Computed values

| compound | space group | method | unit cell volume (Z = 2) [Å³] | volume per atom [Å³] |
|---|---|---|---|---|
| Na₂HPO₄ | P2₁ | DFT (PBEsol) | 182.8 | 11.42 |